Crystal, Symmetry, Case, Method, Remark, Result
RbRuO₂, No. 15, under 1.5 GPa pressure, HLE17, -, largest spin moment on one atom 0.701 μB
RuAgCu₂, -, "slab cut parallel to the (112̄0) plane, ≈8-Å-thick layer", LDA, doubtful, largest spin moment on one atom 0.000 μB
C₁₂H₁₁Cl₃CoN₆, No. 2, under 0.5 GPa pressure, r2SCAN+SOC, -, "largest spin moment on one atom 2.561 μB; largest orbital moment on one atom, in size 0.088 μB"
Mn₂FeTaO₆, No. 146, -, LDA+U, -, largest spin moment on one atom 4.563 μB
thortveitite-type cobalt(II) pyroarsenate, -, "(110) facet, thickness t = 5.0 Å", r2SCAN+rVV10, -, largest spin moment on one atom 2.595 μB
KNaGdTaO₅, No. 129, "(100) facet, thickness t = 11.3 Å", r2SCAN, -, largest spin moment on one atom 6.938 μB
M-type gadolinium orthotantalate, No. 15, "(110) facet, thickness t = 4.8 Å", r2SCAN, -, largest spin moment on one atom 6.879 μB
VSn2PtSe8, P3m1, -0.8% uniaxial strain along [0001], HSE06, -, largest spin moment on one atom 1.565 μB
Mg4MnCd3S4Te4, Cm, +4.5% uniaxial strain along [010], AM05, -, largest spin moment on one atom 4.445 μB
CrAsS4, C2/m, started as C2/m (form 1), r2SCAN, -, largest spin moment on one atom 2.823 μB
NaDySe₂, No. 166, -, HSE06, -, largest spin moment on one atom 4.881 μB
MnPdPtO₆, No. 149, -, HSE06, -, largest spin moment on one atom 3.052 μB
Mg₃Mn₃Se₄Te₂, No. 156, "(0001) biaxial strain, ε_∥ = +3%, ε_⊥ = 0", HSE06, not the ground state, "largest spin moment on one atom 4.649 μB; energy relative to the unstrained cell 15.86 meV/atom; mean in-plane stress, positive in tension 2.794 GPa"
NbV₂Al, No. 225, -, SCAN+rVV10, -, largest spin moment on one atom 2.068 μB
Hf₂TiCrN₄, No. 74, "ordered, space group Imma, 46% unlike pairs", HSE06, -, largest spin moment on one atom 2.554 μB
BiGa₂FeO₆, No. 146, at the lattice parameters of BiIn₂FeO₆, LDA, -, largest spin moment on one atom 3.841 μB